Calculated properties

La2PdCuGe2 [P-6m2], +0.8% uniaxial strain along [1-100] by DFT-r2SCAN -> minimum optical phonon frequency ω_min at the Γ point (imaginary modes negative) 41.10 1/cm